Computed values

BaCoP2Ru (I-4m2)
functional: r2SCAN+rVV10
unit cell volume: 186.2 Å³
number of atoms in the cell: 10

BaIn2O4 (P6_3)
functional: r2SCANh
unit cell volume (56 atoms): 1030 Å³

Th3CoNi2Al3 (P-62m)
functional: DFT (r2SCAN)
unit cell volume (Z = 1): 172.5 Å³

AuNi2Si (P4/mmm)
functional: HISS
unit cell volume: 48.93 Å³
number of formula units Z: 1

HfNb3Se8 (Cmmm)
functional: DFT (PBEsol)
unit cell volume (Z = 2): 561.2 Å³

Ta2O5 (Pmmn)
functional: DFT (LDA)
unit cell volume: 189.5 Å³
number of formula units Z: 2

Al2Te6Zn3 (R3)
functional: DFT (r2SCAN)
unit cell volume (hexagonal axes, 33 atoms): 1003 Å³

IMg2P (R-3m)
functional: r2SCAN+rVV10
unit cell volume (hexagonal axes): 281.4 Å³
number of atoms in the cell: 12
volume per atom: 23.45 Å³